DFT results

r²SCAN run on BaTaF7 [Pa-3, cubic] finished: band-gap shift per unit pressure = 16.7 meV/GPa, calculated bandgap volume deformation potential αV = -0.88 eV, calculated hydrostatic deformation potential of the lowest direct gap (dE/d ln V) = -0.89 eV, K = 52.3 GPa
r2SCAN+rVV10 run on Hg4CdS5 [P3m1, trigonal] finished: band-gap shift per unit pressure = 20.6 meV/GPa, calculated bandgap volume deformation potential αV = -1.27 eV, calculated hydrostatic deformation potential of the lowest direct gap (dE/d ln V) = -1.27 eV, K = 61.8 GPa
r2SCAN+rVV10 run on Ba3Se2S [P-3m1] finished: band-gap shift per unit pressure = -37.0 meV/GPa, calculated bandgap volume deformation potential αV = 1.57 eV, calculated hydrostatic deformation potential of the lowest direct gap (dE/d ln V) = 2.04 eV, K = 42.5 GPa
r2SCAN+U run on Ca2MoO4 [Pbca, orthorhombic] finished: band-gap shift per unit pressure = -6.3 meV/GPa, calculated bandgap volume deformation potential αV = 0.90 eV, calculated hydrostatic deformation potential of the lowest direct gap (dE/d ln V) = 0.69 eV, volume scaling exponent of the magnetic moment = 0.33, K = 142 GPa
r2SCAN+U run on SrCo2F6 [P-31m] finished: band-gap shift per unit pressure = -10.1 meV/GPa, calculated bandgap volume deformation potential αV = 0.75 eV, calculated hydrostatic deformation potential of the lowest direct gap (dE/d ln V) = 0.75 eV, volume scaling exponent of the magnetic moment = 0.00, K = 73.9 GPa
r²SCAN run on magnesium metagermanate ilmenite finished: band-gap shift per unit pressure = 53.5 meV/GPa, calculated bandgap volume deformation potential αV = -9.96 eV, calculated hydrostatic deformation potential of the lowest direct gap (dE/d ln V) = -9.24 eV, K = 186 GPa; vs measured: bulk modulus = 195 GPa (ilmenite, diamond-anvil powder XRD)
r²SCAN run on Ca2GeO4 (calcium orthogermanate) [P2_1/c, monoclinic] finished: band-gap shift per unit pressure = 72.5 meV/GPa, calculated bandgap volume deformation potential αV = -7.17 eV, calculated hydrostatic deformation potential of the lowest direct gap (dE/d ln V) = -7.22 eV, K = 98.9 GPa
r²SCAN run on Rb3K2IO6 [C2/m, monoclinic] finished: band-gap shift per unit pressure = 118 meV/GPa, calculated bandgap volume deformation potential αV = -4.72 eV, calculated hydrostatic deformation potential of the lowest direct gap (dE/d ln V) = -4.50 eV, K = 40.0 GPa
r2SCAN+rVV10 run on SrCuSbSe3 [P2_1/m, monoclinic] finished: band-gap shift per unit pressure = 74.5 meV/GPa, calculated bandgap volume deformation potential αV = -3.59 eV, calculated hydrostatic deformation potential of the lowest direct gap (dE/d ln V) = -3.75 eV, K = 48.1 GPa
r2SCAN+rVV10 run on Ca(PF6)2 [P-4m2] finished: band-gap shift per unit pressure = 49.7 meV/GPa, calculated bandgap volume deformation potential αV = -0.99 eV, calculated hydrostatic deformation potential of the lowest direct gap (dE/d ln V) = -0.94 eV, K = 19.9 GPa
r2SCAN+U run on Bi4CoFe3O12 [P1, triclinic] finished: band-gap shift per unit pressure = -13.5 meV/GPa, calculated bandgap volume deformation potential αV = 1.43 eV, volume scaling exponent of the magnetic moment = 0.19, K = 106 GPa
r2SCAN+rVV10 run on Ba2Ca2Bi2O [I4/mmm, tetragonal] finished: band-gap shift per unit pressure = -57.0 meV/GPa, calculated bandgap volume deformation potential αV = 2.39 eV, calculated hydrostatic deformation potential of the lowest direct gap (dE/d ln V) = 2.39 eV, K = 42.0 GPa
r2SCAN+rVV10 run on Rb2YBiSe4 [P2/m, monoclinic] finished: band-gap shift per unit pressure = 36.2 meV/GPa, calculated bandgap volume deformation potential αV = -1.44 eV, calculated hydrostatic deformation potential of the lowest direct gap (dE/d ln V) = -1.72 eV, K = 39.8 GPa
r²SCAN run on Na2TeO4 [Pbcn] finished: band-gap shift per unit pressure = 53.4 meV/GPa, calculated bandgap volume deformation potential αV = -3.74 eV, calculated hydrostatic deformation potential of the lowest direct gap (dE/d ln V) = -3.74 eV, K = 70.0 GPa
r2SCAN+U run on LaBi3Ni4O12 [P1, triclinic] finished: band-gap shift per unit pressure = -10.9 meV/GPa, calculated bandgap volume deformation potential αV = 1.41 eV, calculated hydrostatic deformation potential of the lowest direct gap (dE/d ln V) = 1.02 eV, volume scaling exponent of the magnetic moment = 0.12, K = 129 GPa
r²SCAN run on Ca4Mg4O(PO4)4F3 [C2] finished: band-gap shift per unit pressure = 3.6 meV/GPa, calculated bandgap volume deformation potential αV = -0.35 eV, calculated hydrostatic deformation potential of the lowest direct gap (dE/d ln V) = -0.36 eV, K = 97.5 GPa
r2SCAN+U run on CoAs2Te2O10 [P-1, triclinic] finished: band-gap shift per unit pressure = 0.5 meV/GPa, calculated bandgap volume deformation potential αV = -0.06 eV, volume scaling exponent of the magnetic moment = 0.00, K = 118 GPa
r²SCAN run on CuScW2O8 [P-1, triclinic] finished: band-gap shift per unit pressure = -31.6 meV/GPa, calculated bandgap volume deformation potential αV = 3.25 eV, calculated hydrostatic deformation potential of the lowest direct gap (dE/d ln V) = 2.44 eV, K = 103 GPa
r2SCAN+rVV10 run on Ba2ZnSnS5 [Cmc2_1, orthorhombic] finished: band-gap shift per unit pressure = -19.8 meV/GPa, calculated bandgap volume deformation potential αV = 0.89 eV, calculated hydrostatic deformation potential of the lowest direct gap (dE/d ln V) = 0.89 eV, K = 45.2 GPa
r2SCAN+U run on MnGeO3 [C2/c] finished: band-gap shift per unit pressure = -15.0 meV/GPa, calculated bandgap volume deformation potential αV = 1.65 eV, volume scaling exponent of the magnetic moment = 0.08, K = 110 GPa
r2SCAN+rVV10 run on B1 lead sulphide finished: band-gap shift per unit pressure = -63.7 meV/GPa, calculated bandgap volume deformation potential αV = 3.86 eV, calculated hydrostatic deformation potential of the lowest direct gap (dE/d ln V) = 3.86 eV, K = 60.6 GPa; vs measured: pressure slope of the gap = -91 meV/GPa (galena, B1 (rock-salt), 298 K), bulk modulus = 52.8 GPa
r²SCAN run on Y7Ta3O18 [P-1, triclinic] finished: band-gap shift per unit pressure = -3.8 meV/GPa, calculated bandgap volume deformation potential αV = 0.65 eV, calculated hydrostatic deformation potential of the lowest direct gap (dE/d ln V) = -1.38 eV, K = 170 GPa
r²SCAN run on Zr2FePdSb2 [I-42d, tetragonal] finished: band-gap shift per unit pressure = 5.1 meV/GPa, calculated bandgap volume deformation potential αV = -0.70 eV, calculated hydrostatic deformation potential of the lowest direct gap (dE/d ln V) = -1.49 eV, K = 138 GPa
r2SCAN+rVV10 run on C8H18BBr2NO2 [P-1, triclinic] finished: band-gap shift per unit pressure = -70.7 meV/GPa, calculated bandgap volume deformation potential αV = 0.66 eV, calculated hydrostatic deformation potential of the lowest direct gap (dE/d ln V) = 0.60 eV, K = 9.3 GPa
r2SCAN+rVV10 run on BaSr2S3 [P-3m1, trigonal] finished: band-gap shift per unit pressure = -36.3 meV/GPa, calculated bandgap volume deformation potential αV = 1.87 eV, calculated hydrostatic deformation potential of the lowest direct gap (dE/d ln V) = 2.04 eV, K = 51.4 GPa
r2SCAN+rVV10 run on In2SiSeS2 [C2/m, monoclinic] finished: band-gap shift per unit pressure = -162 meV/GPa, calculated bandgap volume deformation potential αV = 3.48 eV, calculated hydrostatic deformation potential of the lowest direct gap (dE/d ln V) = 3.42 eV, K = 21.4 GPa
r²SCAN run on Nb3O5 [Cc, monoclinic] finished: band-gap shift per unit pressure = -45.8 meV/GPa, calculated bandgap volume deformation potential αV = 7.55 eV, calculated hydrostatic deformation potential of the lowest direct gap (dE/d ln V) = 6.14 eV, volume scaling exponent of the magnetic moment = 2.20, K = 165 GPa
r²SCAN run on MnSiPO [Pmc21] finished: band-gap shift per unit pressure = -18.4 meV/GPa, calculated bandgap volume deformation potential αV = 1.11 eV, calculated hydrostatic deformation potential of the lowest direct gap (dE/d ln V) = 2.34 eV, volume scaling exponent of the magnetic moment = 0.39, K = 60.4 GPa
r2SCAN+U run on Ca3Fe2Si4O14 [C2/c] finished: band-gap shift per unit pressure = 4.2 meV/GPa, calculated bandgap volume deformation potential αV = -0.42 eV, calculated hydrostatic deformation potential of the lowest direct gap (dE/d ln V) = -0.43 eV, volume scaling exponent of the magnetic moment = 0.02, K = 101 GPa
r2SCAN+rVV10 run on Sm3Au3Bi4 [I-43d, cubic] (remark: 4f levels left out) finished: band-gap shift per unit pressure = 26.6 meV/GPa, calculated bandgap volume deformation potential αV = -2.14 eV, calculated hydrostatic deformation potential of the lowest direct gap (dE/d ln V) = -1.60 eV, K = 80.5 GPa
r2SCAN+rVV10 run on C32H20Cl4Cu2N2O8 [C2/m, monoclinic] finished: band-gap shift per unit pressure = -112 meV/GPa, calculated bandgap volume deformation potential αV = 1.30 eV, calculated hydrostatic deformation potential of the lowest direct gap (dE/d ln V) = 1.27 eV, K = 11.6 GPa
r2SCAN+U run on SrZn2MnF8 [I-4, tetragonal] finished: band-gap shift per unit pressure = -6.4 meV/GPa, calculated bandgap volume deformation potential αV = 0.51 eV, calculated hydrostatic deformation potential of the lowest direct gap (dE/d ln V) = 0.64 eV, volume scaling exponent of the magnetic moment = 0.00, K = 79.0 GPa